Computed values

[r²SCAN with HSE06 band edges] rhombohedral LiSbF6 (R-3), S_F (remark: further charges may be stable): zero-phonon energy for hole capture at a centre of charge -1 = 5.92 eV, structural relaxation energy after a defect of charge -1 captures a hole = 1.29 eV, mean phonon energy Eph for capture of a hole by the -1 charge state = 53 meV, Huang–Rhys factor (lower bound) for hole capture in the -1 charge state = 24.3, classical hole capture barrier (q = -1) = 4.14 eV, emission peak energy for radiative hole capture in charge state -1 = 4.63 eV
[r²SCAN with HSE06 band edges] bixbyite Sc2O3, Mn_Sc, 24d site (0.29, 0, 0.25): zero-phonon energy for hole capture at a centre of charge -1 = 3.29 eV, structural relaxation energy after a defect of charge -1 captures a hole = 1.21 eV, mean phonon energy Eph for capture of a hole by the -1 charge state = 60 meV, Huang–Rhys factor (lower bound) for hole capture in the -1 charge state = 20.0, classical hole capture barrier (q = -1) = 0.90 eV, emission peak energy for radiative hole capture in charge state -1 = 2.08 eV
[r²SCAN with HSE06 band edges] monoclinic ordered Sc0.125Al0.875N (Cm), Vac_N, Wyckoff site 2a, x = 0.76, y = 0, z = 0.65 (remark: further charges may be stable): zero-phonon energy for hole capture at a centre of charge 0 = 3.65 eV, structural relaxation energy after a defect of charge 0 captures a hole = 0.67 eV, mean phonon energy Eph for capture of a hole by the 0 charge state = 71 meV, Huang–Rhys factor (lower bound) for hole capture in the 0 charge state = 9.4, classical hole capture barrier (q = 0) = 3.29 eV, emission peak energy for radiative hole capture in charge state 0 = 2.97 eV
[r²SCAN with HSE06 band edges] hexagonal La2O3 (P-3m1), Fe on La's site (remark: further charges may be stable): zero-phonon energy for hole capture at a centre of charge -1 = 3.32 eV, structural relaxation energy after a defect of charge -1 captures a hole = 1.54 eV, mean phonon energy Eph for capture of a hole by the -1 charge state = 36 meV, Huang–Rhys factor (lower bound) for hole capture in the -1 charge state = 43.2, classical hole capture barrier (q = -1) = 0.51 eV, emission peak energy for radiative hole capture in charge state -1 = 1.78 eV
[r²SCAN with HSE06 band edges] Li4WO5 (P-1), Mg on Li's site, site 1a at 0 0 0 (remark: further charges may be stable): zero-phonon energy for hole capture at a centre of charge 0 = 3.96 eV, structural relaxation energy after a defect of charge 0 captures a hole = 1.07 eV, mean phonon energy Eph for capture of a hole by the 0 charge state = 85 meV, Huang–Rhys factor (lower bound) for hole capture in the 0 charge state = 12.6, classical hole capture barrier (q = 0) = 1.95 eV, emission peak energy for radiative hole capture in charge state 0 = 2.89 eV
[r²SCAN+rVV10 with HSE06 band edges] monoclinic ordered MgTe0.5Se0.5 (Cm), Vac_Te, Wyckoff site 2a, x = 0.67, y = 0, z = 0.53 (remark: further charges may be stable): zero-phonon energy for hole capture at a centre of charge +1 = 1.54 eV, structural relaxation energy after a defect of charge +1 captures a hole = 1.14 eV, mean phonon energy Eph for capture of a hole by the +1 charge state = 20 meV, Huang–Rhys factor (lower bound) for hole capture in the +1 charge state = 57.0, classical hole capture barrier (q = +1) = 0.03 eV
[r²SCAN with HSE06 band edges] monoclinic Bi2Sr2O2Se3 (C2/m), Vac_Bi (remark: further charges may be stable): zero-phonon transition energy for electron capture by the q = -2 defect = 1.02 eV, Franck-Condon shift dFC for capture of an electron by a center of charge -2 = 0.65 eV, avg. phonon energy (e⁻ capture at q = -2) = 27 meV, Huang–Rhys factor S (lower bound, electron capture, q = -2) = 24.3, classical barrier for electron capture by multiphonon emission at a center of charge -2 = 0.05 eV
[r²SCAN with HSE06 band edges] MgCdO2 (Cm), Li on Cd's site, site 2a at 0.75 0 0.23: zero-phonon transition energy for electron capture by the q = 0 defect = 1.38 eV, Franck-Condon shift dFC for capture of an electron by a center of charge 0 = 0.83 eV, avg. phonon energy (e⁻ capture at q = 0) = 46 meV, Huang–Rhys factor S (lower bound, electron capture, q = 0) = 18.1, classical barrier for electron capture by multiphonon emission at a center of charge 0 = 0.09 eV
[r²SCAN with HSE06 band edges] stibiocolumbite (NbSbO4), O_i (remark: further charges may be stable): zero-phonon transition energy for electron capture by the q = +2 defect = 2.76 eV, Franck-Condon shift dFC for capture of an electron by a center of charge +2 = 2.09 eV
[r²SCAN with HSE06 band edges] orthorhombic copper magnesium vanadium oxide (CuMgVO4) (Cmcm), Mo_V (remark: further charges may be stable): zero-phonon energy for hole capture at a centre of charge 0 = 1.74 eV, structural relaxation energy after a defect of charge 0 captures a hole = 0.52 eV, mean phonon energy Eph for capture of a hole by the 0 charge state = 70 meV, Huang–Rhys factor (lower bound) for hole capture in the 0 charge state = 7.5, classical hole capture barrier (q = 0) = 0.71 eV, emission peak energy for radiative hole capture in charge state 0 = 1.22 eV
[r²SCAN with HSE06 band edges] orthorhombic Ba2BN2F (Pnma), O_F (remark: further charges may be stable): zero-phonon transition energy for electron capture by the q = 0 defect = 3.09 eV, Franck-Condon shift dFC for capture of an electron by a center of charge 0 = 0.57 eV, avg. phonon energy (e⁻ capture at q = 0) = 45 meV, Huang–Rhys factor S (lower bound, electron capture, q = 0) = 12.7, classical barrier for electron capture by multiphonon emission at a center of charge 0 = 2.78 eV, luminescence peak if a centre of charge 0 captures an electron radiatively = 2.52 eV
[r²SCAN with HSE06 band edges] strontianite (SrCO3), Li_Sr (remark: further charges may be stable): zero-phonon transition energy for electron capture by the q = 0 defect = 4.59 eV, Franck-Condon shift dFC for capture of an electron by a center of charge 0 = 1.21 eV, luminescence peak if a centre of charge 0 captures an electron radiatively = 3.38 eV, PL FWHM (300 K, electron capture, initial charge 0) = 0.76 eV
[r²SCAN+rVV10 with HSE06 band edges] C8H20Cl4N2Pb (P21/c), S on Cl's site, site 4e at 0.04 0.69 0.22 (remark: further charges may be stable; By its imaginary polar vibration the perfect crystal would distort at 0 K, and these numbers are for the undistorted form): zero-phonon transition energy for electron capture by the q = 0 defect = 2.18 eV, Franck-Condon shift dFC for capture of an electron by a center of charge 0 = 0.88 eV, avg. phonon energy (e⁻ capture at q = 0) = 64 meV, classical barrier for electron capture by multiphonon emission at a center of charge 0 = 0.48 eV, luminescence peak if a centre of charge 0 captures an electron radiatively = 1.30 eV, PL FWHM (300 K, electron capture, initial charge 0) = 0.61 eV
[HSE06] cubic zinc telluride (ZnTe) (F-43m), Fe_i: zero-phonon transition energy for electron capture by the q = +2 defect = 1.99 eV, Franck-Condon shift dFC for capture of an electron by a center of charge +2 = 0.16 eV, avg. phonon energy (e⁻ capture at q = +2) = 20 meV, luminescence peak if a centre of charge +2 captures an electron radiatively = 1.83 eV
[r²SCAN with HSE06 band edges] monoclinic PdSeO4 (C2/c), Vac_O, Wyckoff position 8f (0.18, 0.08, 0.78) (remark: further charges may be stable): zero-phonon energy for hole capture at a centre of charge -1 = 2.25 eV, structural relaxation energy after a defect of charge -1 captures a hole = 0.50 eV, mean phonon energy Eph for capture of a hole by the -1 charge state = 56 meV, Huang–Rhys factor (lower bound) for hole capture in the -1 charge state = 8.9, classical hole capture barrier (q = -1) = 1.55 eV, emission peak energy for radiative hole capture in charge state -1 = 1.75 eV
[DD-RSH-CAM] rhombohedral zinc indium gallium oxide (ZnInGaO4) (R3m), Au_Zn (remark: further charges may be stable): zero-phonon energy for hole capture at a centre of charge 0 = 2.68 eV, structural relaxation energy after a defect of charge 0 captures a hole = 1.26 eV, mean phonon energy Eph for capture of a hole by the 0 charge state = 54 meV, classical hole capture barrier (q = 0) = 0.40 eV, emission peak energy for radiative hole capture in charge state 0 = 1.42 eV, emission linewidth at 300 K for hole capture by the 0 charge state = 0.70 eV
[r²SCAN with HSE06 band edges] tetragonal ordered Cd0.2Zn0.8Se (I-4m2), Vac_Se, Wyck. 4f, x/a = 0, y/b = 0.5, z/c = 0.06 (remark: further charges may be stable): zero-phonon energy for hole capture at a centre of charge +1 = 1.17 eV, classical hole capture barrier (q = +1) = 0.00 eV
[r²SCAN with HSE06 band edges] orthorhombic erbium hafnium sulfide (Er2HfS5) (Pnma), Nb_Hf: zero-phonon energy for hole capture at a centre of charge 0 = 1.29 eV, structural relaxation energy after a defect of charge 0 captures a hole = 0.25 eV, mean phonon energy Eph for capture of a hole by the 0 charge state = 30 meV, Huang–Rhys factor (lower bound) for hole capture in the 0 charge state = 8.3, classical hole capture barrier (q = 0) = 1.08 eV, emission peak energy for radiative hole capture in charge state 0 = 1.04 eV
[r²SCAN+rVV10 with HSE06 band edges] orthorhombic rubidium iodide (RbI3) (Pnma), Te_I, Wyck. 4c, x/a = 0.13, y/b = 0.25, z/c = 0.54 (remark: further charges may be stable): zero-phonon transition energy for electron capture by the q = 0 defect = 1.60 eV, Franck-Condon shift dFC for capture of an electron by a center of charge 0 = 0.59 eV, avg. phonon energy (e⁻ capture at q = 0) = 9 meV, Huang–Rhys factor S (lower bound, electron capture, q = 0) = 69.4, classical barrier for electron capture by multiphonon emission at a center of charge 0 = 0.43 eV, luminescence peak if a centre of charge 0 captures an electron radiatively = 1.01 eV
[DD-RSH-CAM] zinc-blende GaAs (F-43m), interstitial Co (remark: further charges may be stable): zero-phonon transition energy for electron capture by the q = +2 defect = 1.11 eV, Franck-Condon shift dFC for capture of an electron by a center of charge +2 = 0.43 eV, luminescence peak if a centre of charge +2 captures an electron radiatively = 0.68 eV, PL FWHM (300 K, electron capture, initial charge +2) = 0.35 eV
[r²SCAN with HSE06 band edges] half-Heusler ScPdSb (F-43m), N on Sb's site (remark: further charges may be stable): zero-phonon transition energy for electron capture by the q = -1 defect = 0.24 eV, Franck-Condon shift dFC for capture of an electron by a center of charge -1 = 0.06 eV, luminescence peak if a centre of charge -1 captures an electron radiatively = 0.18 eV, PL FWHM (300 K, electron capture, initial charge -1) = 0.13 eV
[r²SCAN with HSE06 band edges] tetragonal ordered CdSn0.5Si0.5P2 (I-4), Mn_Sn (remark: further charges may be stable): zero-phonon energy for hole capture at a centre of charge -2 = 1.12 eV, structural relaxation energy after a defect of charge -2 captures a hole = 0.09 eV, emission peak energy for radiative hole capture in charge state -2 = 1.03 eV, emission linewidth at 300 K for hole capture by the -2 charge state = 0.16 eV
[HSE06] 2H-MoS2, Pt_Mo: zero-phonon transition energy for electron capture by the q = 0 defect = 0.77 eV, Franck-Condon shift dFC for capture of an electron by a center of charge 0 = 0.15 eV, avg. phonon energy (e⁻ capture at q = 0) = 25 meV, Huang–Rhys factor S (lower bound, electron capture, q = 0) = 5.9, classical barrier for electron capture by multiphonon emission at a center of charge 0 = 0.65 eV, luminescence peak if a centre of charge 0 captures an electron radiatively = 0.62 eV
[r²SCAN+rVV10 with HSE06 band edges] orthorhombic lithium indium selenide (LiInSe2) (Pna2_1), Vac_In (remark: further charges may be stable): zero-phonon transition energy for electron capture by the q = +2 defect = 2.10 eV, Franck-Condon shift dFC for capture of an electron by a center of charge +2 = 0.67 eV, avg. phonon energy (e⁻ capture at q = +2) = 20 meV, Huang–Rhys factor S (lower bound, electron capture, q = +2) = 34.5, classical barrier for electron capture by multiphonon emission at a center of charge +2 = 0.75 eV, luminescence peak if a centre of charge +2 captures an electron radiatively = 1.42 eV